DFT results

| compound | space group | theory | net magnetization [μB per atom] |
|---|---|---|---|
| monoclinic VPd2Cu2 | C2/m | r2SCAN | 0.00 |
| tetragonal Be6SiP2S | P-4m2 | r2SCAN+rVV10 | 0.00 |